BLYP gives NiCuAl (I4mm) a conventional cell volume of 76.57 Å³, a number of atoms in the cell of 6 and a volume per atom of 12.76 Å³. DFT (r2SCAN) predicts that Mn₂AlPN₄ (I-4) has a unit cell volume (Z = 2) of 171.2 Å³ and a volume per atom of 10.70 Å³.